Formula  Space group  Theory  Result
Ag2Cu5  #166  r2SCAN+D3(BJ)-ATM  cell volume V (hexagonal axes) 276.4 Å³; number of atoms in the cell 21; volume per atom 13.16 Å³
YTaS2  #166  PBE  cell volume V (hexagonal axes, 12 atoms) 218.9 Å³